Calculated properties

Q: What does r2SCAN give for O6PtRuSr (P312, No. 149)?
A: The average Sr vibrational frequency ω_av is 118 cm⁻¹, the average Pt vibrational frequency ω_av is 182 cm⁻¹, the average Ru vibrational frequency ω_av is 243 cm⁻¹ and the average O vibrational frequency ω_av is 424 cm⁻¹.

Task: estimate the r2SCAN result for Ag2MgS4Sn (I-4, No. 82).
Answer: average Ag vibrational frequency ω_av 65 cm⁻¹, average Mg vibrational frequency ω_av 253 cm⁻¹, average Sn vibrational frequency ω_av 143 cm⁻¹ and average S vibrational frequency ω_av 242 cm⁻¹

Q: What does r2SCAN give for B2Fe3U (P6/mmm, No. 191)?
A: The average U vibrational frequency ω_av is 95 cm⁻¹, the average Fe vibrational frequency ω_av is 233 cm⁻¹ and the average B vibrational frequency ω_av is 512 cm⁻¹.

Q: What does r2SCAN give for K3NaO6Th2 (C2/c, No. 15)?
A: The average K vibrational frequency ω_av is 133 cm⁻¹, the average Na vibrational frequency ω_av is 153 cm⁻¹, the average Th vibrational frequency ω_av is 129 cm⁻¹ and the average O vibrational frequency ω_av is 323 cm⁻¹.